First-principles data

r2SCAN+U run on NbWO5 (C2/c) finished: cell volume V (Z = 4) = 343.0 Å³
r2SCAN+rVV10 run on O2Sb3Se3 (I4/mmm) finished: unit-cell volume = 668.8 Å³, number of formula units Z = 4
DFT-r2SCAN run on Cu2Se3Zr (C2/m) finished: unit-cell volume = 509.5 Å³, number of formula units Z = 4
r2SCAN+D3(BJ) run on Mo2SeTe3 (Pm) finished: unit-cell volume = 149.5 Å³, number of formula units Z = 1, volume per atom = 24.92 Å³
rVV10 run on NbTe2 (P63/mmc) finished: unit cell volume (12 atoms) = 332.1 Å³
r2SCAN+rVV10 run on Co2Fe7 (P-3m1) finished: unit cell volume (Z = 1) = 102.1 Å³
DFT-r2SCAN run on CaFe3Sn4 (Fmmm) finished: volume of the conventional unit cell = 1274 Å³, number of atoms in the cell = 64
SevenNet-0 (machine-learned potential) run on O6TiZr2 (I4/mmm) finished: unit cell volume = 193.3 Å³, number of formula units Z = 2